## BiMgO2F (P21/m)
DFT (r2SCAN) results
in-plane conduction-band effective mass: 0.92 m_0
DOS effective mass m$_{d}$* of the conduction band: 1.9 m_0
N$_{C}$ (300 K): 6.7e+19 cm^-3
E$_{CB2}$ − E$_{CB1}$: 0.54 eV
m$_{h}$: 4.6 m_0
in-plane hole effective mass m*$_{h}$,∥: 4.1 m_0

## TaAsO$_{4}$ (C2/m)
r²SCAN+rVV10 results
in-plane conduction-band effective mass: 2.3 m_0
DOS effective mass m$_{d}$* of the conduction band: 7.5 m_0
N$_{C}$ (300 K): 5.1e+20 cm^-3
E$_{CB2}$ − E$_{CB1}$: 0.00 eV
m$_{h}$: 2.0 m_0
in-plane hole effective mass m*$_{h}$,∥: 2.7 m_0

## NbSe$_{2}$IBr (P-1)
r²SCAN+rVV10 results
in-plane conduction-band effective mass: 0.95 m_0
DOS effective mass m$_{d}$* of the conduction band: 2.2 m_0
N$_{C}$ (300 K): 8.1e+19 cm^-3
E$_{CB2}$ − E$_{CB1}$: 0.54 eV
m$_{h}$: 1.9 m_0
in-plane hole effective mass m*$_{h}$,∥: 2.6 m_0

## SnIr2S5 (P2/m)
r²SCAN+rVV10 results
in-plane conduction-band effective mass: 0.94 m_0
DOS effective mass m$_{d}$* of the conduction band: 2.2 m_0
N$_{C}$ (300 K): 8e+19 cm^-3
E$_{CB2}$ − E$_{CB1}$: 0.38 eV
m$_{h}$: 1.4 m_0
in-plane hole effective mass m*$_{h}$,∥: 1.5 m_0

## FeUBr$_{6}$ (C2/m)
r²SCAN+U+rVV10 results
in-plane conduction-band effective mass: 7.1 m_0
DOS effective mass m$_{d}$* of the conduction band: 12 m_0
N$_{C}$ (300 K): 1e+21 cm^-3
E(next same-spin CB) − E(lowest CB): 0.06 eV
m$_{h}$: 38 m_0
in-plane hole effective mass m*$_{h}$,∥: 26 m_0

## Cd$_{5}$MnBr$_{12}$ (C2/m)
r²SCAN+U+rVV10 results
in-plane conduction-band effective mass: 0.30 m_0
DOS effective mass m$_{d}$* of the conduction band: 0.31 m_0
N$_{C}$ (300 K): 4.2e+18 cm^-3
E(next same-spin CB) − E(lowest CB): 0.54 eV
m$_{h}$: 12 m_0
in-plane hole effective mass m*$_{h}$,∥: 9.5 m_0

## AcSbBr6 (C2/m)
r²SCAN+rVV10 results
in-plane conduction-band effective mass: 0.30 m_0
DOS effective mass m$_{d}$* of the conduction band: 2.7 m_0
N$_{C}$ (300 K): 1.1e+20 cm^-3
E$_{CB2}$ − E$_{CB1}$: 0.24 eV
m$_{h}$: 0.85 m_0
in-plane hole effective mass m*$_{h}$,∥: 0.62 m_0

## Al$_{2}$Te$_{5}$ (C2/m)
r²SCAN+rVV10 results
in-plane conduction-band effective mass: 0.44 m_0
DOS effective mass m$_{d}$* of the conduction band: 0.61 m_0
N$_{C}$ (300 K): 1.2e+19 cm^-3
E$_{CB2}$ − E$_{CB1}$: 0.34 eV
m$_{h}$: 0.51 m_0
in-plane hole effective mass m*$_{h}$,∥: 0.41 m_0